formula & symmetry & case & method & remark & result \\
\hline
palmierite-type Sr3V2O8 & - & -3.6% biaxial strain in the (0001) plane & DFT (r2SCAN) & doubtful: two programs disagree under PBEsol & lowest q = 0 optical phonon frequency ν_opt (minus sign if imaginary) 28.74 1/cm \\
Bi4As2TeSe3 & Cm, monoclinic & - & DFT (PBEsol) & - & lowest q = 0 optical phonon frequency ν_opt (minus sign if imaginary) 33.08 1/cm \\
TaMo2N & C2/m, monoclinic & - & MACE-MPA-0 (machine-learned potential) & - & lowest q = 0 optical phonon frequency ν_opt (minus sign if imaginary) 85.08 1/cm \\
Sr4SnTe5 & R-3m & - & hybrid DFT (HSE06) & - & lowest q = 0 optical phonon frequency ν_opt (minus sign if imaginary) 33.61 1/cm \\
RbKAu2SeS & Amm2 & - & DFT (r2SCAN) & - & lowest q = 0 optical phonon frequency ν_opt (minus sign if imaginary) 28.01 1/cm; relative permittivity ε_r (electronic contribution, averaged over directions) 4.349; n_∞ (orientational average) 2.085 \\
TiNbGe & P4/nmm & - & PET-OMat-S (machine-learned potential) & - & lowest q = 0 optical phonon frequency ν_opt (minus sign if imaginary) 94.32 1/cm \\
Ru2RhPt & P2/m, monoclinic & - & DFT (PBEsol) & - & lowest q = 0 optical phonon frequency ν_opt (minus sign if imaginary) 110.4 1/cm; e-ph coupling constant 0.522; electron mean free path (EMFP) at 300 K 5.011 nm \\
SrAlF6 & Fm-3m, cubic & on the lattice of CaAlF6 & DFT-LDA & - & lowest q = 0 optical phonon frequency ν_opt (minus sign if imaginary) -118.8 1/cm \\
Pb3GeS3Se & Pmmm, orthorhombic & on the lattice of SnPb3S3Se & DFT (PBEsol) & - & lowest q = 0 optical phonon frequency ν_opt (minus sign if imaginary) -141.2 1/cm \\
CS2 & P4_2/mnm, tetragonal & at 4.5 GPa & PET-MAD-S 1.6+D3(BJ) (machine-learned potential) & - & lowest q = 0 optical phonon frequency ν_opt (minus sign if imaginary) 108.8 1/cm \\
Sr2N2Cl & C2/c & - & HISS & - & lowest q = 0 optical phonon frequency ν_opt (minus sign if imaginary) 89.73 1/cm \\
In4AsPSb2 & Cm, monoclinic & +2.4% shear strain between [010] and [100] & DFT (r2SCAN) & - & lowest q = 0 optical phonon frequency ν_opt (minus sign if imaginary) 36.33 1/cm \\
K2TlVSe4 & I-42m, tetragonal & -1% uniaxial strain along [001] & PET-OMat-S+D3(BJ) (machine-learned potential) & - & lowest q = 0 optical phonon frequency ν_opt (minus sign if imaginary) 40.18 1/cm \\
HfTaNbSi6 & P2, monoclinic & - & PET-OMAD-S (machine-learned potential) & - & lowest q = 0 optical phonon frequency ν_opt (minus sign if imaginary) 106.6 1/cm \\
LiMgH3 & R3c, rhombohedral & +2.25% shear strain between [11-20] and [1-100] & DFT (r2SCAN) & - & lowest q = 0 optical phonon frequency ν_opt (minus sign if imaginary) 202.2 1/cm; relative permittivity ε_r (electronic contribution, averaged over directions) 3.606; n_∞ (orientational average) 1.899 \\
AuPd2AgSn2 & P3m1, trigonal & - & hybrid DFT (HSE06) & - & lowest q = 0 optical phonon frequency ν_opt (minus sign if imaginary) 47.10 1/cm \\
La2TiNbGe2 & P-4m2, tetragonal & +2% biaxial strain in the (001) plane, other dimensions held & MACE-MPA-0 (machine-learned potential) & - & lowest q = 0 optical phonon frequency ν_opt (minus sign if imaginary) 63.25 1/cm \\
TaPt6Ge & P4/mmm & - & PET-MAD-S 1.6 (machine-learned potential) & - & lowest q = 0 optical phonon frequency ν_opt (minus sign if imaginary) 20.72 1/cm \\
C7H5As & Pc, monoclinic & - & PET-OMAD-S+D3(BJ) (machine-learned potential) & - & lowest q = 0 optical phonon frequency ν_opt (minus sign if imaginary) 19.49 1/cm \\
CaNiGeSi2 & I4mm, tetragonal & - & DFT (PBEsol) & - & lowest q = 0 optical phonon frequency ν_opt (minus sign if imaginary) 118.6 1/cm \\
LaZrCo2Si2 & P-3m1, trigonal & - & hybrid DFT (HSE06) & - & lowest q = 0 optical phonon frequency ν_opt (minus sign if imaginary) 90.21 1/cm \\
Cd4ZnTe5 & I-4m2, tetragonal & - & DFT (r2SCAN) & - & lowest q = 0 optical phonon frequency ν_opt (minus sign if imaginary) 30.10 1/cm \\
AuNO2F6 & P2/m, monoclinic & at 0.5 GPa & r²SCAN+D3(BJ) & - & lowest q = 0 optical phonon frequency ν_opt (minus sign if imaginary) 47.46 1/cm \\
Li6AsSb & P-6m2, hexagonal & - & PET-OMat-S (machine-learned potential) & - & lowest q = 0 optical phonon frequency ν_opt (minus sign if imaginary) 65.77 1/cm \\
La3ZnCd2 & P4/mmm, tetragonal & - & DFT (r2SCAN) & - & lowest q = 0 optical phonon frequency ν_opt (minus sign if imaginary) 56.01 1/cm \\
CaSnN2O8 & C2/m & - & DFT (r2SCAN) & - & lowest q = 0 optical phonon frequency ν_opt (minus sign if imaginary) -123.8 1/cm \\
MoCoSi & F-43m, cubic & - & DFT (r2SCAN) & - & lowest q = 0 optical phonon frequency ν_opt (minus sign if imaginary) 263.4 1/cm \\
Ga2AlAs2Bi & P3m1 & - & PET-OMAD-S (machine-learned potential) & - & lowest q = 0 optical phonon frequency ν_opt (minus sign if imaginary) 24.30 1/cm \\
BaGa2Ge2 & I4/mmm, tetragonal & - & hybrid DFT (HSE06) & - & lowest q = 0 optical phonon frequency ν_opt (minus sign if imaginary) 72.99 1/cm \\
TaMnRh2 & P4/mmm, tetragonal & - & SevenNet-l3i5 (machine-learned potential) & doubtful: it relaxed to a cell whose proportions differ from the given one's by over 8% & lowest q = 0 optical phonon frequency ν_opt (minus sign if imaginary) -63.74 1/cm \\
RuGa2 & Fddd, orthorhombic & at 4.5 GPa & DFT (PBEsol) & - & lowest q = 0 optical phonon frequency ν_opt (minus sign if imaginary) 83.25 1/cm \\
Ni2CrAl3O8 & R-3m, rhombohedral & - & rigid-ion Morse (force field) & - & lowest q = 0 optical phonon frequency ν_opt (minus sign if imaginary) 185.1 1/cm \\